{"formula": "monoclinic Bi2MgO6Sn", "sg": "P2_1/c", "xc": "r²SCAN", "elastic stiffness constant C44 [GPa]": 90.9, "elastic stiffness constant C55 [GPa]": 80.6, "elastic stiffness constant C66 [GPa]": 56.4, "elastic stiffness constant C15 [GPa]": 1.2, "elastic stiffness constant C25 [GPa]": 0.9, "elastic stiffness constant C35 [GPa]": -2.7}
{"formula": "C18H18AuN6NaO2S6", "sg": "P-1", "xc": "r²SCAN+rVV10", "elastic stiffness constant C45 [GPa]": 0.6, "elastic stiffness constant C46 [GPa]": -0.6, "elastic stiffness constant C56 [GPa]": -1.5}
{"formula": "monoclinic CoHf4NiP2", "sg": "Pm", "xc": "r²SCAN", "elastic stiffness constant C11 [GPa]": 330, "elastic stiffness constant C12 [GPa]": 114, "elastic stiffness constant C13 [GPa]": 93.4, "elastic stiffness constant C22 [GPa]": 280, "elastic stiffness constant C23 [GPa]": 128, "elastic stiffness constant C33 [GPa]": 256}
{"formula": "tetragonal CuPdZn2", "sg": "P4/mmm", "xc": "r²SCAN", "elastic stiffness constant C11 [GPa]": 148, "elastic stiffness constant C12 [GPa]": 148, "elastic stiffness constant C13 [GPa]": 140, "elastic stiffness constant C33 [GPa]": 161, "elastic stiffness constant C44 [GPa]": 88.1, "elastic stiffness constant C66 [GPa]": 88.7}
{"formula": "Pd3Te", "sg": "Fm-3m", "xc": "r²SCAN", "elastic stiffness constant C11 [GPa]": 150, "elastic stiffness constant C12 [GPa]": 144, "elastic stiffness constant C44 [GPa]": 54.4}
{"formula": "tetragonal Fe4PdPt5", "sg": "P4/mmm", "xc": "r²SCAN", "elastic stiffness constant C11 [GPa]": 381, "elastic stiffness constant C12 [GPa]": 101, "elastic stiffness constant C13 [GPa]": 172, "elastic stiffness constant C33 [GPa]": 308, "elastic stiffness constant C44 [GPa]": 96.7, "elastic stiffness constant C66 [GPa]": 44.8}
{"formula": "orthorhombic AlF7Na2Zn", "sg": "Imma", "xc": "r²SCAN", "elastic stiffness constant C11 [GPa]": 120, "elastic stiffness constant C12 [GPa]": 50.3, "elastic stiffness constant C13 [GPa]": 34.6, "elastic stiffness constant C22 [GPa]": 124, "elastic stiffness constant C23 [GPa]": 52.0, "elastic stiffness constant C33 [GPa]": 120}
{"formula": "monoclinic Ca5Co2O12Sc2", "sg": "C2", "xc": "r²SCAN+U and HSE06", "elastic stiffness constant C46 [GPa]": 5.6}
{"formula": "orthorhombic AgC3NO4", "sg": "Pbca", "xc": "r²SCAN", "elastic stiffness constant C11 [GPa]": 29.9, "elastic stiffness constant C12 [GPa]": 32.1, "elastic stiffness constant C13 [GPa]": 30.4, "elastic stiffness constant C22 [GPa]": 117, "elastic stiffness constant C23 [GPa]": 40.5, "elastic stiffness constant C33 [GPa]": 54.4}
{"formula": "orthorhombic Ag3LaSr", "sg": "Cmcm", "xc": "r²SCAN", "elastic stiffness constant C44 [GPa]": 17.2, "elastic stiffness constant C55 [GPa]": 21.0, "elastic stiffness constant C66 [GPa]": 16.7}
{"formula": "Zr4Rh5Ir", "sg": "C2/m", "xc": "r²SCAN", "elastic stiffness constant C44 [GPa]": 68.2, "elastic stiffness constant C55 [GPa]": 68.6, "elastic stiffness constant C66 [GPa]": 72.4, "elastic stiffness constant C15 [GPa]": 13.8, "elastic stiffness constant C25 [GPa]": 13.4, "elastic stiffness constant C35 [GPa]": -14.1}
{"formula": "monoclinic CdO5Se2", "sg": "C2/c", "xc": "r²SCAN", "elastic stiffness constant C44 [GPa]": 7.4, "elastic stiffness constant C55 [GPa]": 8.9, "elastic stiffness constant C66 [GPa]": 30.5, "elastic stiffness constant C15 [GPa]": 1.1, "elastic stiffness constant C25 [GPa]": 0.8, "elastic stiffness constant C35 [GPa]": -0.2}